First-principles data

Pb2FeO2BrCl (Cm) | r²SCAN+U+rVV10 | net magnetic moment 0.00 μB/atom
RhCo2Pt(100) surface (I-4m2), 5.5 Å film | DFT-r2SCAN | net magnetic moment 1.43 μB/atom
FrBa2Co2F9 (R3m) | r²SCAN+U | net magnetic moment 0.00 μB/atom
CaVF5 (Immm) | DFT-HSE06 (remark: not the ground state) | net magnetic moment 0.00 μB/atom
Li2CuSb (F-43m) | r²SCAN+rVV10 | net magnetic moment 0.00 μB/atom
Co10OsB3 (Fm-3m) | DFT-r2SCAN | net magnetic moment 0.94 μB/atom
Cd2Ga3P3Se2 (P6_3/mmc) | r²SCAN+rVV10 | net magnetic moment 0.00 μB/atom
In4Ga3P3Se6 (F222) | r²SCAN+rVV10 | net magnetic moment 0.00 μB/atom